DFT results

r2SCAN+rVV10 with HSE06 band edges gives the HfO2(111) (baddeleyite type)–CuPd(110) interface a φBn of 2.23 eV.
r2SCAN with HSE06 band edges gives ZrRh3 on BeTe(001) (remark: this method failed its lab check) a φBn of 1.57 eV and a φBp of 0.84 eV.
r2SCAN+rVV10 with HSE06 band edges gives I4/mmm NbGa3(001) on Fm-3m CaO(100) (remark: this method failed a lab check: a barrier's change between two metals on one substrate) a φBn of 2.62 eV and a φBp of 2.69 eV.
r2SCAN+rVV10 with HSE06 band edges predicts that Cs2HgO2(001) covered by Sr(0001) (remark: this method failed a lab check: a barrier's change between two metals on one substrate) has a φBn of 0.0714 eV and a φBp of 3.34 eV.
r2SCAN+rVV10 with HSE06 band edges gives P63/mmc Mo2GaC(0001) on I-42d CuAlTe2(103) (remark: this method failed a lab check: a barrier's change between two metals on one substrate) a φBn of 1.68 eV and a φBp of 0.430 eV.
r2SCAN with HSE06 band edges predicts that WIr3 on 6H-SiC(000-1) (remark: this method failed its lab check) has a φBn of 1.68 eV and a φBp of 1.23 eV.
r2SCAN with HSE06 band edges gives CuS on AlGaN2(0001) (remark: this method failed its lab check) a φBn of 1.46 eV and a φBp of 2.72 eV.
r2SCAN with hybrid band edges predicts that an amorphous ZrxSi1−xO2 (x = 0.6)/InGaAs2 stack (remark: a learned potential made the glass; this method failed its lab check) has a conduction band offset (CBO, the insulator minus the semiconductor) of 3.076 eV and a valence band offset (VBO, barrier for holes from the semiconductor into the insulator) of 3.131 eV.
r2SCAN+rVV10 with HSE06 band edges gives InGaAs2(100) [zincblende (110)] covered by V2AlC(0001) (remark: this method failed a lab check: a barrier's change between two metals on one substrate) a φBn of 0.33 eV and a φBp of 0.22 eV.
r2SCAN+rVV10 with HSE06 band edges predicts that the rock salt-structured MgO(110)–Au(001) interface has a φBn of 3.83 eV.
r2SCAN+rVV10 with HSE06 band edges gives ML ZrS2 on a Zn(10-10) electrode (remark: this method failed a lab check: a barrier's change between two contacts, against spectra) a φBn of 0.313 eV and a φBp of 1.67 eV.
r2SCAN+rVV10 with HSE06 band edges predicts that ML GaSe on a Re(0001) electrode (remark: this method failed a lab check: a barrier's change between two contacts, against spectra) has a φBn of 0.719 eV and a φBp of 2.27 eV.
r2SCAN with HSE06 band edges predicts that HfSi on Si(001), with Au segregation (remark: this method failed its lab check) has a φBn of 0.56 eV and a φBp of 0.56 eV.
r2SCAN+rVV10 with HSE06 band edges gives LaYO3(100) covered by WN(10-10) (remark: this method failed a lab check: a barrier's change between two metals on one substrate) a φBn of 3.25 eV and a φBp of 3.11 eV.
r2SCAN+rVV10 with HSE06 band edges predicts that Nd2S3(101) covered by Sr2Nb5O9(001) (remark: this method failed a lab check: a barrier's change between two metals on one substrate; 4f levels left out) has a φBn of -0.0487 eV and a φBp of 1.48 eV.
r2SCAN+rVV10 with HSE06 band edges predicts that ML MoSe2 on a Hf(0001) electrode (remark: this method failed a lab check: a barrier's change between two contacts, against spectra) has a φBn of 0.753 eV and a φBp of 1.052 eV.
r2SCAN with HSE06 band edges gives Sr5Si3 on Si(001), with Ge segregation (remark: this method failed its lab check) a φBn of 0.17 eV and a φBp of 0.94 eV.
r2SCAN with HSE06 band edges gives Ni2Si on GaP(110) (remark: this method failed a lab check: a barrier's change between two contacts on one III–V crystal; this method failed a lab check: a barrier's change between two nitrides or other such compounds on Si or Ge) a φBn of 1.17 eV and a φBp of 1.06 eV.
r2SCAN+rVV10 with HSE06 band edges predicts that MgSe2(110) covered by Ni(111) (remark: this method failed a lab check: a barrier's change between two metals on one substrate) has a φBn of 1.48 eV and a φBp of 1.19 eV.
r2SCAN+rVV10 with HSE06 band edges predicts that the SiO2(0001) (quartz type)–Bi(0001) interface has a φBn of 1.86 eV.
r2SCAN with HSE06 band edges gives TiAl on CdS(000-1) (remark: this method failed a lab check: a barrier's change between two contacts on one III–V crystal; this method failed a lab check: a barrier's change between two nitrides or other such compounds on Si or Ge) a φBn of 0.19 eV and a φBp of 1.98 eV.
r2SCAN+rVV10 with HSE06 band edges gives Pm-3m BaMoO3(100) on Fd-3m ZnGa2O4(100) (remark: this method failed a lab check: a barrier's change between two metals on one substrate) a φBn of 1.12 eV and a φBp of 3.30 eV.
r2SCAN+rVV10 with HSE06 band edges gives K2PtS2(011) covered by Al(100), lattice match 2 (remark: this method failed a lab check: a barrier's change between two metals on one substrate) a φBn of 0.842 eV and a φBp of 1.56 eV.
r2SCAN+rVV10 with HSE06 band edges predicts that hexagonal BN(0001) covered by Er(10-10) (remark: this method failed a lab check: a barrier's change between two metals on one substrate; 4f levels left out) has a φBn of 1.35 eV and a φBp of 4.17 eV.
r2SCAN with HSE06 band edges predicts that Rh on c-BN(001) (remark: this method failed its lab check) has a φBn of 3.67 eV and a φBp of 2.11 eV.
r2SCAN+rVV10 with HSE06 band edges gives R-3m Y2C(0001) on P63mc AlN(0001)A (remark: this method failed a lab check: a barrier's change between two metals on one substrate) a φBn of 2.54 eV and a φBp of 3.10 eV.
r2SCAN+rVV10 with HSE06 band edges gives LaGaO3(001) covered by YRh2(110) (remark: this method failed a lab check: a barrier's change between two metals on one substrate) a φBn of 1.93 eV and a φBp of 3.58 eV.
r2SCAN+rVV10 with HSE06 band edges predicts that the ZrO2(100) (polar orthorhombic hafnia type)–Na(110) interface has a φBn of 0.82 eV.
r2SCAN+rVV10 with HSE06 band edges gives MnTiO3(01-12) covered by NiS(10-11) (remark: this method failed a lab check: a barrier's change between two metals on one substrate) a φBn of 1.77 eV and a φBp of 1.58 eV.
r2SCAN with hybrid band edges predicts that amorphous Ga0.8Sn0.2O1.6 on GaN (remark: a learned potential made the glass; this method failed a lab check: barrier for electrons) has a conduction band offset (CBO, the insulator minus the semiconductor) of -0.054 eV.
r2SCAN+rVV10 with HSE06 band edges gives ML MoSSe (S side down) on a Hf(0001) electrode (remark: the sheet didn't stay whole; this method failed a lab check: a barrier's change between two contacts, against spectra) a φBn of 0.801 eV and a φBp of 1.15 eV.
r2SCAN with HSE06 band edges predicts that ZrSi2 on Si(001), with segregated Zn (remark: this method failed its lab check) has a φBn of 0.59 eV and a φBp of 0.53 eV.